r2SCAN meta-GGA predicts that green phase BaHo$_{2}$CuO$_{5}$ has a conventional cell volume of 484.6 Å³ and a number of formula units Z of 4.
GGA-PBEsol predicts that CuScSnSe$_{4}$ in Imma has a conventional cell volume of 648.5 Å³, a number of atoms in the cell of 28 and a volume per atom of 23.16 Å³.
GGA-PBEsol gives InGa$_{3}$NAs$_{3}$ in Pm a conventional cell volume of 163.8 Å³ and a number of atoms in the cell of 8.
r2SCAN+rVV10 gives BaCoGe in P4/nmm a conventional cell volume of 166.6 Å³ and a number of atoms in the cell of 6.
r2SCAN+rVV10 gives FeSb2Se4 in C2/m a conventional cell volume of 711.2 Å³ and a number of formula units Z of 4.
r2SCAN meta-GGA gives NaBiCd2O4 in I-4m2 a conventional cell volume of 217.3 Å³ and a number of formula units Z of 2.
BEEF-vdW predicts that Cs$_{2}$LiMnI$_{6}$ in P-3m1 has a conventional cell volume (10 atoms) of 425.7 Å³.
GGA-PBE predicts that ordered Cs$_{0.5}$Rb$_{0.5}$Au in I4$_{1}$/amd has a conventional cell volume of 773.0 Å³ and a number of atoms in the cell of 16.
r2SCAN meta-GGA predicts that Sr$_{5}$Nb$_{4}$O$_{15}$ in P-3c1 has a conventional cell volume of 639.4 Å³ and a number of formula units Z of 2.
PET-OMat-S (machine-learned potential) gives tetragonal Sr$_{2}$NiMoO$_{6}$ a conventional cell volume (Z = 2) of 251.2 Å³ and a volume per atom of 12.56 Å³.
MACE-MPA-0 (machine-learned potential) gives Ba$_{2}$IrBiO$_{6}$ in P-1 a conventional cell volume of 158.0 Å³, a number of atoms in the cell of 10 and a volume per atom of 15.80 Å³.
r2SCAN meta-GGA gives hcp Au a conventional cell volume of 35.12 Å³, a number of atoms in the cell of 2 and a volume per atom of 17.56 Å³.
r2SCAN+U gives Ni$_{2}$Mn$_{3}$O$_{8}$ in C2/m a conventional cell volume (26 atoms) of 259.2 Å³.
r2SCAN meta-GGA gives Ce$_{2}$Lu$_{2}$O$_{7}$ in P-4m2 a conventional cell volume (Z = 1) of 153.2 Å³ and a volume per atom of 13.93 Å³.
r2SCAN meta-GGA predicts that Cs$_{2}$HfWB$_{2}$O$_{9}$ in Pna2$_{1}$ has a conventional cell volume (60 atoms) of 1117 Å³.
r2SCAN meta-GGA predicts that YMg$_{2}$Ge$_{2}$ in P4/mmm has a conventional cell volume (5 atoms) of 104.5 Å³.
PET-OMAD-S (machine-learned potential) gives BeGeP$_{2}$ in P3m1 a conventional cell volume of 69.21 Å³ and a number of formula units Z of 1.
GGA-PBEsol gives cubic Sr$_{2}$NiWO$_{6}$ a conventional cell volume of 482.9 Å³, a number of formula units Z of 4 and a volume per atom of 12.07 Å³.
r2SCAN meta-GGA predicts that BeP$_{2}$ in P4$_{1}$2$_{1}$2 has a conventional cell volume of 393.8 Å³ and a number of atoms in the cell of 24.
HSE06 hybrid DFT predicts that post-perovskite CaPtO$_{3}$ has a conventional cell volume of 227.0 Å³ and a number of atoms in the cell of 20.
r2SCAN+rVV10 gives NH4CdCl3-type RbSnI$_{3}$ a conventional cell volume of 859.4 Å³, a number of formula units Z of 4 and a volume per atom of 42.97 Å³.
GGA-PBEsol gives Ti$_{2}$Re in P-3m1 a conventional cell volume of 45.69 Å³ and a number of atoms in the cell of 3.
GGA-PBE gives rutile MnF2 in P42/mnm a conventional cell volume (Z = 2) of 80.90 Å³.
r2SCAN meta-GGA predicts that LaFe in R-3m (remark: doubtful: it relaxed to a cell whose proportions differ from the given one's by over 8%) has a conventional cell volume (hexagonal axes) of 329.1 Å³ and a number of formula units Z of 6.